Computed values

hexagonal Li5Ni [P-62m] was studied in GGA-PBEsol, where its minimum optical phonon frequency ω_min at the Γ point (imaginary modes negative) equals 120.8 1/cm.